Within r2SCAN+rVV10, K3Ge(OH)S3·H2O (P-1) is found to have a B0 of 23 GPa.
CdAg2SiSe4 (I-42m) was studied in DD-RSH-CAM with spin-orbit coupling, where its calculated Eg equals 1.79 eV.